Compound & Space group & Theory & Result \\
\hline
Ca-Ga-Al compound Ca6Ga5Al & Cmmm & r2SCAN meta-GGA & states at the Fermi level per eV per atom of its element (Ca 3d) 0.30; states at the Fermi level per eV per atom of its element (Ga 4s) 0.041; states at the Fermi level per eV per atom of its element (Ga 4p) 0.48; states at the Fermi level per eV per atom of its element (Al 3p) 0.43 \\
NbV2Ga2 & C2/m & r2SCAN meta-GGA & states at the Fermi level per eV per atom of its element (Nb 4d) 0.49; states at the Fermi level per eV per atom of its element (V 3d) 0.80; states at the Fermi level per eV per atom of its element (Ga 4s) 0.012; states at the Fermi level per eV per atom of its element (Ga 4p) 0.11 \\
La-Pd-In compound LaPd3In2 & Pnma & r2SCAN meta-GGA & states at the Fermi level per eV per atom of its element (La 5d) 0.58; states at the Fermi level per eV per atom of its element (La 4f) 0.061; states at the Fermi level per eV per atom of its element (Pd 4d) 0.19; states at the Fermi level per eV per atom of its element (In 5s) 0.076; states at the Fermi level per eV per atom of its element (In 5p) 0.39 \\
Mg-Rh compound Mg5Rh2 & Ibam & r2SCAN meta-GGA & states at the Fermi level per eV per atom of its element (Rh 4d) 0.37 \\
strontium cobalt silicide (SrCoSi2) & Cmcm & r2SCAN meta-GGA & states at the Fermi level per eV per atom of its element (Sr 4d) 0.30; states at the Fermi level per eV per atom of its element (Co 3d) 0.73; states at the Fermi level per eV per atom of its element (Si 3p) 0.25 \\
magnesium manganese oxide (MgMnO4) & C222_1 & r2SCAN+U & states at the Fermi level per eV per atom of its element (Mn 3d) 0.34; states at the Fermi level per eV per atom of its element (O 2p) 0.14 \\
zirconium tin telluride (ZrSnTe) & I4/mmm & r2SCAN meta-GGA & states at the Fermi level per eV per atom of its element (Zr 4d) 1.09; states at the Fermi level per eV per atom of its element (Sn 5s) 0.032; states at the Fermi level per eV per atom of its element (Sn 5p) 0.17; states at the Fermi level per eV per atom of its element (Te 5s) 0.013; states at the Fermi level per eV per atom of its element (Te 5p) 0.059 \\
Ba-Mg-Au compound Ba5Mg4Au4 & I4/m & r2SCAN meta-GGA & states at the Fermi level per eV per atom of its element (Ba 5d) 1.06; states at the Fermi level per eV per atom of its element (Au 5d) 0.054 \\
Ti-Mn-Be compound Ti4MnBe3 & P4/mmm & r2SCAN meta-GGA & states at the Fermi level per eV per atom of its element (Ti 3d) 0.50; states at the Fermi level per eV per atom of its element (Mn 3d) 0.34 \\
Zr-Fe-Co compound Zr6Fe5Co & Immm & r2SCAN meta-GGA & states at the Fermi level per eV per atom of its element (Zr 4d) 0.39; states at the Fermi level per eV per atom of its element (Fe 3d) 0.35; states at the Fermi level per eV per atom of its element (Co 3d) 0.19 \\
Cr-Mn-Ga compound Cr3Mn2Ga2 & R-3m & r2SCAN meta-GGA & states at the Fermi level per eV per atom of its element (Cr 3d) 0.48; states at the Fermi level per eV per atom of its element (Mn 3d) 0.36; states at the Fermi level per eV per atom of its element (Ga 4s) 0.070; states at the Fermi level per eV per atom of its element (Ga 4p) 0.23 \\
lanthanum nickel antimonide (La4Ni3Sb8) & I-42m & r2SCAN+rVV10 & states at the Fermi level per eV per atom of its element (La 5d) 0.44; states at the Fermi level per eV per atom of its element (La 4f) 0.10; states at the Fermi level per eV per atom of its element (Ni 3d) 0.73; states at the Fermi level per eV per atom of its element (Sb 5s) 0.027; states at the Fermi level per eV per atom of its element (Sb 5p) 0.38 \\
V6BC3 & P2_1/m & r2SCAN meta-GGA & states at the Fermi level per eV per atom of its element (V 3d) 0.79; states at the Fermi level per eV per atom of its element (B 2p) 0.076; states at the Fermi level per eV per atom of its element (C 2p) 0.076 \\
La6Sn2SbTe3 & C2/m & r2SCAN+rVV10 & states at the Fermi level per eV per atom of its element (La 5d) 0.35; states at the Fermi level per eV per atom of its element (La 4f) 0.049; states at the Fermi level per eV per atom of its element (Sn 5s) 0.001; states at the Fermi level per eV per atom of its element (Sn 5p) 0.12; states at the Fermi level per eV per atom of its element (Sb 5s) 0.001; states at the Fermi level per eV per atom of its element (Sb 5p) 0.054 \\
SrCaPd2Sn4 & Amm2 & r2SCAN meta-GGA & states at the Fermi level per eV per atom of its element (Sr 4d) 0.31; states at the Fermi level per eV per atom of its element (Ca 3d) 0.26; states at the Fermi level per eV per atom of its element (Pd 4d) 0.15; states at the Fermi level per eV per atom of its element (Sn 5s) 0.062; states at the Fermi level per eV per atom of its element (Sn 5p) 0.31 \\
Ir-Mo-Al compound Ir2MoAl & P4/mmm & r2SCAN meta-GGA & states at the Fermi level per eV per atom of its element (Ir 5d) 0.18; states at the Fermi level per eV per atom of its element (Mo 4d) 0.43; states at the Fermi level per eV per atom of its element (Al 3p) 0.067 \\